First-principles data

| Crystal | Symmetry | System | Functional | Remark | Defect formation energy [eV] |
|---|---|---|---|---|---|
| trigonal AgScP2S6 | P-31c, No. 163 | neutral Ag monovacancy, in the silver-rich limit | r2SCAN+rVV10 | - | 1.22 |
| cubic YIn3N4 | Pm-3m, No. 221 | neutral Y monovacancy, 32-atom supercell, elemental reference states | PET-MAD-S 1.6 (machine-learned potential) | - | 10.30 |
| triclinic ordered InAs0.5Sb0.5 | P1, No. 1 | neutral Sb monovacancy (site 1 of 2), 32-atom supercell, elemental reference states | GGA-PBEsol | - | 2.24 |
| monoclinic Na2BiInSe4 | P2/m, No. 10 | neutral Na on the In site, 32-atom supercell, elemental reference states | DFT-LDA | doubtful: it includes the strain energy of another functional's geometry | 0.89 |